We ran r²SCAN + spin-orbit coupling on the Li-Mg-Ga compound LiMg2Ga (Fm-3m, #225) (remark: The undoped crystal's own electrons and holes change the coefficient by 10 μV/K or more up to 10²¹ per cm³ at 300 K, up to 10²¹ at 600 K and up to 10²¹ at 900 K, and the second set's often at heavier doping and lower temperature too. Those values, of which some even have their sign reversed, hang on the overlap, and on giving electrons and holes the same relaxation time. r2SCAN can close a real gap. HSE06 gives these bands no gap) and found that its intrinsic Seebeck coefficient at room temperature with DOS scattering is 6 uV/K, its intrinsic Seebeck coefficient at 600 K with DOS scattering is 11 uV/K and its intrinsic Seebeck coefficient at 900 K with DOS scattering is 15 uV/K.
We ran r²SCAN + spin-orbit coupling on gold monosulfide (C2/m, #12) (remark: The undoped crystal's own electrons and holes change the coefficient by 10 μV/K or more up to 10¹⁸ per cm³ at 600 K and up to 10¹⁹ at 900 K, and the second set's often at heavier doping and lower temperature too. Those values, of which some even have their sign reversed, hang on the gap, and on giving electrons and holes the same relaxation time. r2SCAN usually makes a gap too narrow. HSE06 gives these bands a gap of 1.00 eV) and found that its intrinsic Seebeck coefficient at room temperature with DOS scattering is -643 uV/K, its intrinsic Seebeck coefficient at 600 K with DOS scattering is -390 uV/K and its intrinsic Seebeck coefficient at 900 K with DOS scattering is -291 uV/K.
When YBiO4 (P2/c) is calculated with r²SCAN + spin-orbit coupling (remark: The undoped crystal's own electrons and holes change the coefficient by 10 μV/K or more up to 10¹⁸ per cm³ at 900 K, and the second set's often at heavier doping and lower temperature too. Those values hang on the gap, and on giving electrons and holes the same relaxation time. r2SCAN usually makes a gap too narrow. HSE06 gives these bands a gap of 2.20 eV), the intrinsic Seebeck coefficient at 900 K with DOS scattering is -663 uV/K.
We ran r²SCAN + spin-orbit coupling on Ga3AlP4 (gallium aluminum phosphide) (I-42m, #121) and found that its intrinsic Seebeck coefficient at 900 K with DOS scattering is -141 uV/K.